wurtz-stannite Ag2CdGeS4, electrons in the conduction band; r2SCAN with spin–orbit coupling; 600 K Seebeck coefficient when doped to 1e+18 carriers per cubic centimeter: -362 μV/K; 600 K Seebeck coefficient when doped to 1e+19 carriers per cubic centimeter: -178 μV/K; 600 K Seebeck coefficient when doped to 1e+20 carriers per cubic centimeter: -58 μV/K
GaAlAs2 (R3m), temperature: 300; Boltzmann equation in PET-MAD, on a structure that the potential relaxed and DFT didn't; mean phonon thermal conductivity κph at 300 K from the Peierls-Boltzmann equation with a learned interatomic potential: 40.15 W/m·K; BTE-calculated κ_latt in the direction of easiest heat flow at 300 K (ML interatomic potential): 42.65 W/m·K; min. principal κL (300 K, BTE, MLIP): 35.16 W/m·K; ratio of maximum to minimum directional lattice thermal conductivity at 300 K from the Boltzmann transport equation with a machine learning interatomic potential: 1.21; directionally averaged lattice thermal conductivity κL of the isotopically pure crystal at 300 K from the phonon BTE with an ML potential: 40.86 W/m·K; mean relative phonon linewidth at 300 K (BTE, machine-learning potential): 0.36 % [expt.: Al0.5Ga0.5As (alloy, F-43m): thermal conductivity 11 W/(m K) (alloy)]